| Formula | Symmetry | Functional | Pressure coefficient dω/dp of the highest optical phonon [cm-1/GPa] | γ_i of the highest-frequency mode | Lowest mode Grüneisen constant from 50 cm-1 upwards | Modulus of volume elasticity [GPa] |
|---|---|---|---|---|---|---|
| monoclinic CuCo(PO4)2 | P21/m, No. 11 | r²SCAN+U | 2.4 | 0.09 | -1.9 | 44 |
| monoclinic CaGe(PO4)2 | C2/c, No. 15 | r2SCAN meta-GGA | 4.6 | 0.31 | 0.18 | 82 |